Computed values

Calculations on Gd3Al4CmO12 (Pm) with r2SCAN meta-GGA yield a hole mass (at 5° from a) of 2.3 m_e, a hole mass (at 5° from the normal to the ab plane) of 15 m_e and a hole mass (along b) of 26 m_e.
Calculations on Mn3Cd2O8 (C2/m) with r2SCAN+U yield a hole mass (at 5° from the normal to the bc plane) of 2.2 m_e, a hole mass (along b) of 3.1 m_e and a hole mass (at 5° from c) of 8.2 m_e.
Calculations on TaTlH2Cl8 (P-1) with r2SCAN+rVV10 yield a hole mass (at 3° from [10−1]) of 0.44 m_e, a hole mass (at 14° from b) of 6.3 m_e and a hole mass (at 16° from [1−11]) of 11 m_e.
Calculations on ZnTi2O10P2 (Fdd2) with r2SCAN meta-GGA yield a hole mass (along c) of 1.4 m_e and a hole mass (along a) of 8.8 m_e.
Calculations on InAlO3 (R-3) with r2SCAN meta-GGA yield a hole mass (in the ab plane) of 3.5 m_e and a hole mass (along c) of 2.0 m_e.
Calculations on Ag2Cs4AsP (Amm2) with r2SCAN+rVV10 yield a hole mass (along b) of 0.91 m_e, a hole mass (along a) of 2.0 m_e and a hole mass (along c) of 3.1 m_e.
With r2SCAN+rVV10, we obtain for Au2SrSiS4 (I222) a hole mass (along c) of 0.30 m_e, a hole mass (along b) of 0.43 m_e and a hole mass (along a) of 1.6 m_e.
Calculations on OsCdBr6 (C2/m) with r2SCAN+rVV10 yield a hole mass (along [101]) of 0.64 m_e, a hole mass (along b) of 21 m_e and a hole mass (along [10−1]) of 40 m_e.